Simulation summary

InLiK₂As₂ (space group No. 64), missing Li atom, growth conditions most conducive to defect formation by r²SCAN+rVV10 with HSE06 band edges → defect formation energy with EF halfway between the VBM and CBM 0.43 eV
As₂SO₆ (space group No. 18), missing As atom, growth conditions most conducive to defect formation by r²SCAN+rVV10 with HSE06 band edges (remark: further charges may be stable) → defect formation energy with EF halfway between the VBM and CBM 1.37 eV
DyTb₂Cs₃S₆ (space group No. 12), Mg atom occupying a Dy lattice site, growth conditions most conducive to defect formation by r²SCAN+rVV10 with HSE06 band edges (remark: further charges may be stable) → defect formation energy with EF halfway between the VBM and CBM 0.67 eV
strontium yttrium tantalate (space group No. 14), Sr-on-Y antisite defect, growth conditions most conducive to defect formation by r²SCAN with HSE06 band edges → defect formation energy with EF halfway between the VBM and CBM -0.06 eV
Al₂Ag₂Te₃Se (space group No. 5), Mg atom occupying an Al lattice site, growth conditions most conducive to defect formation by r²SCAN+rVV10 with HSE06 band edges → defect formation energy with EF halfway between the VBM and CBM 0.40 eV
HgBaSe₂ (space group No. 26), H interstitial defect, growth conditions most conducive to defect formation by r²SCAN+rVV10 with HSE06 band edges → defect formation energy with EF halfway between the VBM and CBM 0.99 eV
AgZnPO4 (space group P21/c), interstitial H, in the growth that favours it most by r²SCAN with HSE06 band edges → defect formation energy with EF halfway between the VBM and CBM 1.19 eV
SnCd₂SiAs₄ (space group No. 82), missing Cd atom, Wyckoff 2c, x = 0, y = 0.5, z = 0.25, in the chemical potential limit that most favors the defect by r²SCAN+rVV10 with HSE06 band edges (remark: further charges may be stable) → defect formation energy with EF halfway between the VBM and CBM 1.52 eV
α-germanium nitride, Ni atom occupying a Ge lattice site, 6c position, (x, y, z) = (0.08, 0.51, 0), μi fixed by equilibrium with the crystal's decomposition products by r²SCAN with HSE06 band edges (remark: further charges may be stable) → defect formation energy with EF halfway between the VBM and CBM 3.49 eV
orthorhombic LaGaO3 (space group Pnma), La on Ga's site, in the growth that favours it most by r²SCAN with HSE06 band edges → defect formation energy with EF halfway between the VBM and CBM 3.77 eV
AgNa₄F₅ (space group No. 71), missing F atom, 4j position, fractional coordinates 0.5, 0, 0.11, at the defect's most favourable allowed chemical potentials by r²SCAN with HSE06 band edges (remark: further charges may be stable) → defect formation energy with EF halfway between the VBM and CBM 2.60 eV
AgBi3O2(PO4)2 (space group P1), interstitial O, in equilibrium with the phases into which the crystal would decompose by r²SCAN with HSE06 band edges → defect formation energy with EF halfway between the VBM and CBM 1.49 eV
BiSbTe₃ (space group No. 160), Sb-on-Bi antisite defect, growth conditions most conducive to defect formation by r²SCAN+rVV10 with HSE06 band edges → defect formation energy with EF halfway between the VBM and CBM -0.01 eV
skutterudite cobalt triphosphide, missing P atom, growth conditions most conducive to defect formation by r²SCAN with HSE06 band edges (remark: further charges may be stable) → defect formation energy with EF halfway between the VBM and CBM 2.56 eV
barium hexachloroplatinate (space group No. 15), F atom occupying a Cl lattice site, 8f position, fractional coordinates 0.2, 0.49, 0.5, with the compound's decomposition products as reservoirs by r²SCAN+rVV10 with HSE06 band edges (remark: further charges may be stable) → defect formation energy with EF halfway between the VBM and CBM 0.67 eV
CdSb-type zinc monoantimonide, C atom occupying a Sb lattice site, growth conditions most conducive to defect formation by r²SCAN with HSE06 band edges → defect formation energy with EF halfway between the VBM and CBM 2.92 eV
ScLiCs₂Cl₆ (space group No. 166), native Cl interstitial, growth conditions most conducive to defect formation by r²SCAN+rVV10 with HSE06 band edges → defect formation energy with EF halfway between the VBM and CBM 2.01 eV
Ba4Ta2O9 (space group P63/m), F on O's site, site 6h at 0.47 0.05 0.25, in the growth that favours it most by r²SCAN with HSE06 band edges → defect formation energy with EF halfway between the VBM and CBM -0.35 eV
NaRhZrO4 (space group Imma), F on O's site, site 8i at 0.21 0.25 0.0, in the growth that favours it most by r²SCAN with HSE06 band edges (remark: further charges may be stable) → defect formation energy with EF halfway between the VBM and CBM 1.51 eV
Mg₂SrAs₂ (space group No. 164), native Mg interstitial, growth conditions most conducive to defect formation by r²SCAN+rVV10 with HSE06 band edges (remark: further charges may be stable) → defect formation energy with EF halfway between the VBM and CBM 0.95 eV
BiAg₂O₃ (space group No. 34), missing Ag atom, 4c position, (x, y, z) = (0.03, 0.25, 0), μi fixed by equilibrium with the crystal's decomposition products by r²SCAN with HSE06 band edges → defect formation energy with EF halfway between the VBM and CBM 0.61 eV
Ag2ZnSnS4 (space group I-42m), Sn vacancy, in the growth that favours it most by r²SCAN with HSE06 band edges (remark: further charges may be stable) → defect formation energy with EF halfway between the VBM and CBM 2.47 eV
orthorhombic ruthenium sesquisilicide, B atom occupying a Si lattice site, 8d site (0.18, 0.06, 0.59), growth conditions most favorable to the defect by r²SCAN with HSE06 band edges → defect formation energy with EF halfway between the VBM and CBM 1.01 eV
2H-WS2 (space group P63/mmc), Ru on W's site, in the growth that favours it most by r²SCAN+rVV10 with HSE06 band edges → defect formation energy with EF halfway between the VBM and CBM 2.37 eV